Co4GaAl3 (space group Pmmm), neutral Co vacancy (next to 4 Al and 4 Ga), 32-atom cell, from the pure elements
functional: optPBE-vdW
defect formation energy: 0.58 eV

CaCu6As4 (space group I4/mmm)
functional: r2SCAN
bulk resistivity times mean free path along the axis where the product is largest: 18.8 ×10⁻¹⁶ Ω m²

ordered CaMg0.2Zn0.8 (space group P4/mmm)
functional: r2SCAN
formation energy per atom: -0.20 eV/atom

Zn2SeS (space group P-4m2), N on Se's site, in the growth that favours it most
functional: r2SCAN with HSE06 band edges
charge-state +1 formation energy (E_F at the VB maximum): 3.17 eV
charge-state 0 formation energy (E_F at the VB maximum): 2.83 eV
charge-state -1 formation energy (E_F at the VB maximum): 2.93 eV